formula, space group, theory, result
Mg₃Al, I4/mmm, r²SCAN, plasma frequency ωp 7.98 eV; √⟨v_F²⟩ 11.6 ×10⁵ m/s; ρ0 × λ 9.27 ×10⁻¹⁶ Ω m²; lowest Drude plasma frequency 7.94 eV; ħω_p (max) 8.04 eV; product of bulk resistivity and mean free path (ρ0λ) along the optimal axis 9.21 ×10⁻¹⁶ Ω m²
C₉H₆CoN₈O₂, C2, HSE06, calculated band gap of the monolayer 3.18 eV
CsScZnF₆, P312, PBEsol, K0 33 GPa
KInGa₂Cl₈, P-3m1, r2SCAN+rVV10, average electron effective mass 0.62 m0